DFT results

DFT (r2SCAN) gives Ca4InSn2 (space group R-3m) a hull distance of 91 meV/atom, a cohesive energy of the solid of 3.10 eV atom⁻¹, a DOS at the Fermi level of 0.47 per eV per atom, a γ_band of 7.84 mJ/(mol K²), a density of 3.88 g cm⁻³ and an energy of formation including the spin-orbit interaction of -0.638 eV atom⁻¹.
r2SCAN+U gives ZnFe(PO4)2 (space group P21/m, No. 11) a constant-volume heat capacity at 50 K of 29 J/(mol K), a constant-volume heat capacity at 100 K of 83 J/(mol K), a constant-volume heat capacity at 200 K of 158 J/(mol K), a constant-volume heat capacity at 298 K of 204 J/(mol K), a constant-volume heat capacity at 600 K of 264 J/(mol K) and a constant-volume heat capacity at 1000 K of 284 J/(mol K).
DFT (r2SCAN) predicts that Sc4Sb3S (space group Cmmm, No. 65) has a hull distance of 57 meV/atom, a cohesive energy of the solid of 4.65 eV atom⁻¹, a DOS at the Fermi level of 0.30 per eV per atom, a γ_band of 5.60 mJ/(mol K²), a density of 5.09 g cm⁻³ and an energy of formation including the spin-orbit interaction of -1.315 eV atom⁻¹.
In experiments on unstrained TiB2 (P6/mmm), the Sommerfeld coefficient is 1.08 mJ/(mol K²). PBEsol+DMFT predicts that AlB2-type TiB2 (space group P6/mmm) (-2.25% uniaxial strain along [11-20]) has a Sommerfeld coefficient γ of 1.035 mJ/(mol K²).
PBEsol+DMFT predicts that Co2Pt(100) (space group C2/m, No. 12) (7.7 Å film) has a Sommerfeld coefficient γ of 75.81 mJ/(mol K²).
PET-OMAD-S (machine-learned potential) predicts that GeSi3 (space group P-3m1) has a lowest zone-center optical phonon frequency (negative if imaginary) of 59.74 cm⁻¹, a coefficient of linear expansion at 300 K averaged over the three principal axes of 1.712 ×10⁻⁶ K⁻¹, a CTE perpendicular to c at 300 K of 4.373 ×10⁻⁶ K⁻¹, a linear thermal expansion coefficient parallel to the c axis at 300 K of -3.610 ×10⁻⁶ K⁻¹, a thermodynamic Grüneisen parameter γth at 300 K of 0.252 and a heat capacity at 300 K under constant pressure of 83.60 J/(mol K).
r2SCAN+rVV10 gives C6H15BrN3NaO3 (space group P31c, No. 159) a constant-volume heat capacity at 50 K of 52 J/(mol K), a constant-volume heat capacity at 100 K of 113 J/(mol K), a constant-volume heat capacity at 200 K of 200 J/(mol K), a constant-volume heat capacity at 298 K of 273 J/(mol K), a constant-volume heat capacity at 600 K of 438 J/(mol K) and a constant-volume heat capacity at 1000 K of 548 J/(mol K).
DFT (r2SCAN) predicts that ThTcAl (space group Pnma, No. 62) has a hull distance of 0.0 meV/atom, a cohesive energy of the solid of 5.71 eV atom⁻¹, a DOS at the Fermi level of 0.43 per eV per atom, a γ_band of 3.03 mJ/(mol K²), a density of 9.50 g cm⁻³ and an energy of formation including the spin-orbit interaction of -0.446 eV atom⁻¹.
r2SCAN+U predicts that Ba3Co2RuO9 (space group Cm) has a constant-volume heat capacity at 50 K of 60 J/(mol K), a constant-volume heat capacity at 100 K of 135 J/(mol K), a constant-volume heat capacity at 200 K of 242 J/(mol K), a constant-volume heat capacity at 298 K of 297 J/(mol K), a constant-volume heat capacity at 600 K of 351 J/(mol K) and a constant-volume heat capacity at 1000 K of 366 J/(mol K).
r2SCAN+rVV10 predicts that Ba2CdBr6 (space group P21/c, No. 14) has a constant-volume heat capacity at 50 K of 130.5 J/(mol K), a constant-volume heat capacity at 100 K of 190.8 J/(mol K), a constant-volume heat capacity at 200 K of 215.1 J/(mol K), a constant-volume heat capacity at 298 K of 220.5 J/(mol K), a constant-volume heat capacity at 600 K of 223.2 J/(mol K) and a constant-volume heat capacity at 1000 K of 224.1 J/(mol K).
r2SCAN+U gives VSiO3 (space group C2/c, No. 15) a constant-volume heat capacity at 50 K of 5.5 J/(mol K), a constant-volume heat capacity at 100 K of 25.5 J/(mol K), a constant-volume heat capacity at 200 K of 60.5 J/(mol K), a constant-volume heat capacity at 298 K of 82.0 J/(mol K), a constant-volume heat capacity at 600 K of 109.0 J/(mol K) and a constant-volume heat capacity at 1000 K of 118.5 J/(mol K).
DFT (r2SCAN) predicts that Pt7Sb has a volume change relative to the constituent elements of -8.23 %, a heat of formation of -76.00 kJ/mol, a decomposition energy (compound minus competing phases) of 15.60 kJ/mol, a Young's modulus of 103.200 GPa, a bulk modulus (K) of 240.0 GPa and a polycrystalline shear modulus of 36.1 GPa.
PBEsol+DMFT predicts that MgLa3Fe (space group Pm-3m, No. 221) has a Sommerfeld coefficient γ of 14.360 mJ/(mol K²).
DFT (r2SCAN) predicts that CsSc(SeO3)2 (space group Pnma, No. 62) has a constant-volume heat capacity at 50 K of 59 J/(mol K), a constant-volume heat capacity at 100 K of 106 J/(mol K), a constant-volume heat capacity at 200 K of 163 J/(mol K), a constant-volume heat capacity at 298 K of 194 J/(mol K), a constant-volume heat capacity at 600 K of 231 J/(mol K) and a constant-volume heat capacity at 1000 K of 242 J/(mol K).
r2SCAN+U+rVV10 gives Mg3CoCl8 (space group R-3m, No. 166) a vibrational entropy at 50 K of 29 J/(mol K), a vibrational entropy at 100 K of 103 J/(mol K), a vibrational entropy at 200 K of 250 J/(mol K), a vibrational entropy at 298 K of 354 J/(mol K), a vibrational entropy at 600 K of 553 J/(mol K) and a vibrational entropy at 1000 K of 704 J/(mol K).
DFT (r2SCAN) gives Pd3In alloyed with Sb at 3 of 6 In positions a volume change relative to the constituent elements of -12.6 %, a heat of formation of -0.450 eV/atom and a decomposition energy (compound minus competing phases) of 0.023 eV/atom.
r2SCAN+rVV10 predicts that Ca2AuBi (space group Fm-3m) has a vibrational entropy at 50 K of 48.4 J/(mol K), a vibrational entropy at 100 K of 96.0 J/(mol K), a vibrational entropy at 200 K of 157.6 J/(mol K), a vibrational entropy at 298 K of 196.0 J/(mol K), a vibrational entropy at 600 K of 264.8 J/(mol K) and a vibrational entropy at 1000 K of 315.6 J/(mol K).
PBEsol+DMFT gives MgLaNi2P2 (space group P-3m1, No. 164) a Sommerfeld coefficient γ of 7.440 mJ/(mol K²).
PBEsol+DMFT predicts that NbCo3(0001) (space group R-3m, No. 166) (8.2 Å film) has a Sommerfeld coefficient γ of 28.836 mJ/(mol K²).
DFT (r2SCAN) predicts that MnCu2Au5 (space group Pbam) has a hull distance of 36 meV/atom, a cohesive energy of the solid of 3.63 eV atom⁻¹, a DOS at the Fermi level of 0.29 per eV per atom, a γ_band of 5.44 mJ/(mol K²), a density of 15.31 g cm⁻³ and an energy of formation including the spin-orbit interaction of -0.122 eV atom⁻¹.
DFT (r2SCAN) gives V2Mo6Cr (space group P-3m1, No. 164) a hull distance of 76 meV/atom, a cohesive energy of the solid of 5.20 eV atom⁻¹, a DOS at the Fermi level of 0.53 per eV per atom, a γ_band of 11.34 mJ/(mol K²) and a density of 9.20 g cm⁻³.
r2SCAN, harmonic predicts that MnNi5As (space group P4/mmm, No. 123) has a r2SCAN phonon entropy Sph(298 K) of 200.2 J/(mol K), an ω_max(Γ) (r2SCAN, no LO-TO splitting) of 295 cm⁻¹, a r2SCAN most negative phonon frequency (0 if no imaginary modes) of 0 cm⁻¹, a min. optical phonon freq. at Γ (DFT-r2SCAN, neg. if imag.) of 150 cm⁻¹, a mean phonon wavenumber at the r²SCAN level of 198 cm⁻¹ and a zero-point energy EZP from r2SCAN phonons of 36.8 meV/atom.
PBEsol+DMFT predicts that Ni3CuAl2 (space group P4/mmm, No. 123) has a Sommerfeld coefficient γ of 8.268 mJ/(mol K²).
DFT (r2SCAN) predicts that BaTa12S16 (space group Cm) has a hull distance of 29 meV/atom, a cohesive energy of the solid of 6.22 eV atom⁻¹, a DOS at the Fermi level of 0.09 per eV per atom, a γ_band of 6.4 mJ/(mol K²), a density of 8.65 g cm⁻³ and an energy of formation including the spin-orbit interaction of -1.221 eV atom⁻¹.
DFT (r2SCAN) predicts that BaPtCuSb2 (space group P4/nmm, No. 129) has a hull distance of 4 meV/atom, a cohesive energy of the solid of 4.09 eV atom⁻¹, a DOS at the Fermi level of 0.33 per eV per atom, a γ_band of 3.90 mJ/(mol K²), a density of 8.81 g cm⁻³ and an energy of formation including the spin-orbit interaction of -0.740 eV atom⁻¹.
DFT (r2SCAN) predicts that CaRhSi2 (space group Cmcm) has a hull distance of 38 meV/atom, a cohesive energy of the solid of 4.99 eV atom⁻¹, a DOS at the Fermi level of 0.39 per eV per atom, a γ_band of 3.64 mJ/(mol K²) and a density of 4.55 g cm⁻³.
DFT (r2SCAN) predicts that Ti5VRh6 (space group Immm) has a hull distance of 0.0 meV/atom, a cohesive energy of the solid of 5.84 eV atom⁻¹, a DOS at the Fermi level of 0.59 per eV per atom, a γ_band of 16.6 mJ/(mol K²) and a density of 8.61 g cm⁻³.
DFT (r2SCAN) gives Ti4RuZn3 (space group P4/mmm) a hull distance of 35 meV/atom, a cohesive energy of the solid of 4.05 eV atom⁻¹, a DOS at the Fermi level of 0.33 per eV per atom, a γ_band of 6.16 mJ/(mol K²) and a density of 6.75 g cm⁻³.
r2SCAN+rVV10 gives NaPaTe2 (space group R-3m) a hull distance of 17 meV/atom, a cohesive energy of the solid of 4.31 eV atom⁻¹, a DOS at the Fermi level of 0.39 per eV per atom, a γ_band of 3.64 mJ/(mol K²), a density of 6.75 g cm⁻³ and an energy of formation including the spin-orbit interaction of -1.054 eV atom⁻¹.
PBEsol+DMFT predicts that ZrTiSi (space group P-62m, No. 189) has a Sommerfeld coefficient γ of 4.560 mJ/(mol K²).
DFT (r2SCAN) gives Au4Sn2GeBi (space group I4/mmm, No. 139) a hull distance of 91 meV/atom, a cohesive energy of the solid of 3.28 eV atom⁻¹, a DOS at the Fermi level of 0.44 per eV per atom, a γ_band of 8.32 mJ/(mol K²), a density of 11.87 g cm⁻³ and an energy of formation including the spin-orbit interaction of 0.038 eV atom⁻¹.
DFT (r2SCAN) predicts that Ba6Ag3Ge5 (space group Cm, No. 8) has a hull distance of 27 meV/atom, a cohesive energy of the solid of 3.43 eV atom⁻¹, a DOS at the Fermi level of 0.29 per eV per atom, a γ_band of 9.5 mJ/(mol K²) and a density of 5.82 g cm⁻³.